Calculated properties

Compound	Functional	Remark	Result
amorphous Zr66Ti34 oxide	r2SCAN+rVV10	a learned potential made the glass	harmonic heat capacity (500 K) 0.613 J/(g K); harmonic heat capacity (600 K) 0.634 J/(g K)
amorphous silicon boron phosphorus oxide (Si0.5B0.35P0.15O1.9)	r2SCAN+rVV10	a learned potential made the glass	harmonic heat capacity (500 K) 1.03 J/(g K); harmonic heat capacity (600 K) 1.11 J/(g K)
amorphous IGZO (Zn:In:Ga = 57:29:14)	r2SCAN+rVV10	a learned potential made the glass	harmonic heat capacity (100 K) 0.205 J/(g K); harmonic heat capacity (150 K) 0.293 J/(g K); harmonic heat capacity (200 K) 0.359 J/(g K); harmonic heat capacity (250 K) 0.406 J/(g K); harmonic heat capacity (300 K) 0.440 J/(g K); harmonic heat capacity (400 K) 0.482 J/(g K)
amorphous Hf41La37Sc22 oxide	r2SCAN+rVV10	a learned potential made the glass	harmonic heat capacity (100 K) 0.148 J/(g K); harmonic heat capacity (150 K) 0.217 J/(g K); harmonic heat capacity (200 K) 0.269 J/(g K); harmonic heat capacity (250 K) 0.305 J/(g K); harmonic heat capacity (300 K) 0.331 J/(g K); harmonic heat capacity (400 K) 0.363 J/(g K)
amorphous Co-P-Fe-Ta (25 at.% P, 23 at.% Fe and 18 at.% Ta, balance Co)	DFT (r2SCAN)	a learned potential made the glass	harmonic heat capacity (100 K) 0.174 J/(g K); harmonic heat capacity (150 K) 0.237 J/(g K); harmonic heat capacity (200 K) 0.273 J/(g K); harmonic heat capacity (250 K) 0.293 J/(g K); harmonic heat capacity (300 K) 0.306 J/(g K); harmonic heat capacity (400 K) 0.320 J/(g K)
amorphous Se-Sb-Te (40 at.% Sb and 8 at.% Te, balance Se)	r2SCAN+rVV10	a learned potential made the glass	harmonic heat capacity (500 K) 0.246 J/(g K); harmonic heat capacity (600 K) 0.247 J/(g K)
amorphous Si35Zr15Te50 oxide	r2SCAN+rVV10	a learned potential made the glass	harmonic heat capacity (500 K) 0.539 J/(g K); harmonic heat capacity (600 K) 0.562 J/(g K)
amorphous magnesium zirconium oxide (Mg0.5Zr0.5O1.5)	r2SCAN+rVV10	a learned potential made the glass	harmonic heat capacity (100 K) 0.200 J/(g K); harmonic heat capacity (150 K) 0.333 J/(g K); harmonic heat capacity (200 K) 0.440 J/(g K); harmonic heat capacity (250 K) 0.517 J/(g K); harmonic heat capacity (300 K) 0.573 J/(g K); harmonic heat capacity (400 K) 0.643 J/(g K)
amorphous Ta53Si21Al13Ti13 oxide	r2SCAN+rVV10	a learned potential made the glass	harmonic heat capacity (100 K) 0.152 J/(g K); harmonic heat capacity (150 K) 0.229 J/(g K); harmonic heat capacity (200 K) 0.291 J/(g K); harmonic heat capacity (250 K) 0.340 J/(g K); harmonic heat capacity (300 K) 0.378 J/(g K); harmonic heat capacity (400 K) 0.431 J/(g K)
amorphous zinc tin gallium oxide (Zn0.64Sn0.31Ga0.05O1.335)	r2SCAN+rVV10	a learned potential made the glass	harmonic heat capacity (100 K) 0.199 J/(g K); harmonic heat capacity (150 K) 0.288 J/(g K); harmonic heat capacity (200 K) 0.356 J/(g K); harmonic heat capacity (250 K) 0.405 J/(g K); harmonic heat capacity (300 K) 0.441 J/(g K); harmonic heat capacity (400 K) 0.485 J/(g K)
amorphous Si0.299B0.377N0.325:H (23 at.% H, 1.845 g/cc)	r2SCAN+rVV10	a learned potential made the glass	harmonic heat capacity (100 K) 0.282 J/(g K); harmonic heat capacity (150 K) 0.462 J/(g K); harmonic heat capacity (200 K) 0.630 J/(g K); harmonic heat capacity (250 K) 0.780 J/(g K); harmonic heat capacity (300 K) 0.911 J/(g K); harmonic heat capacity (400 K) 1.12 J/(g K)
amorphous La-doped Al2O3 (23 cation % La)	r2SCAN+rVV10	a learned potential made the glass	harmonic heat capacity (500 K) 0.694 J/(g K); harmonic heat capacity (600 K) 0.726 J/(g K)
amorphous Al21Si10Te69 oxide	r2SCAN+rVV10	a learned potential made the glass	harmonic heat capacity (100 K) 0.193 J/(g K); harmonic heat capacity (150 K) 0.274 J/(g K); harmonic heat capacity (200 K) 0.336 J/(g K); harmonic heat capacity (250 K) 0.384 J/(g K); harmonic heat capacity (300 K) 0.420 J/(g K); harmonic heat capacity (400 K) 0.470 J/(g K)
amorphous Te-Ge-In (33 at.% Ge and 11 at.% In, balance Te)	r2SCAN+rVV10	a learned potential made the glass	harmonic heat capacity (500 K) 0.228 J/(g K); harmonic heat capacity (600 K) 0.229 J/(g K)
amorphous S-Ge-Te-As (30 at.% Ge, 28 at.% Te and 7 at.% As, balance S)	r2SCAN+rVV10	a learned potential made the glass	harmonic heat capacity (500 K) 0.327 J/(g K); harmonic heat capacity (600 K) 0.330 J/(g K)
amorphous Si55Li33Y12 oxide	r2SCAN+rVV10	a learned potential made the glass	harmonic heat capacity (500 K) 0.969 J/(g K); harmonic heat capacity (600 K) 1.02 J/(g K)